First-principles data

Calculations on Ba2ZrWO6 [I4/mmm] with r2SCAN+U yield a ΔEf of -3.2 eV/atom.
With r²SCAN, we obtain for Ba4In3Ge [Pmm2] a ΔEf of -0.6 eV/atom.
With r²SCAN, we obtain for V2MoAl [Ama2] a ΔEf of -0.2 eV/atom.
Calculations on Ca₃Bi₅ [I4̄m2, No. 119] with r2SCAN+rVV10 yield a ΔEf of -0.6 eV/atom.
With r²SCAN, we obtain for BaCuO₂ (barium cuprate) [P3₁21, No. 152] a ΔEf of -1.8 eV/atom.
Calculations on Cu2FeAlO4 [P-3m1] with GGA-PBEsol yield a ΔEf of -1.6 eV/atom.
With GGA-PBEsol, we obtain for Cu₄Rh₂Al₉ [R3, No. 146] a ΔEf of -0.5 eV/atom.
Calculations on In₄HgSeTeS [Pm, No. 6] (2/2 superlattice) with r²SCAN yield a ΔEf of -0.4 eV/atom.
With r²SCAN, we obtain for Ti₂Ta₃Mo₄ [P3̄m1, No. 164] a ΔEf of -0.1 eV/atom.
Calculations on Lu5ScTaO12 [P1] with GGA-PBEsol yield a ΔEf of -3.4 eV/atom.
With r2SCAN+U, we obtain for RaLa₂Cr₂O₇ [I4/mmm, No. 139] a ΔEf of -3.1 eV/atom.
With r2SCAN+U+rVV10, we obtain for Cs₂MnI₆ [Fm3̄m, No. 225] a ΔEf of -1.1 eV/atom.
With rMS-RPBEl, we obtain for RuPdNi₂Si₂ [P4mm, No. 99] a ΔEf of -0.6 eV/atom.
With HSE, we obtain for Ir₂PtNi [I4̄m2, No. 119] (remark: doubtful: it includes the strain energy of another functional's geometry) a ΔEf of 0.1 eV/atom.
With GGA-PBEsol, we obtain for ordered Al₀.₇₅In₀.₂₅P₀.₂₅As₀.₂₅Sb₀.₅ [Amm2, No. 38] a ΔEf of -0.2 eV/atom.
With r²SCAN, we obtain for Mg₆Ir₇Al₁₆ [Fm3̄m, No. 225] a ΔEf of -0.7 eV/atom.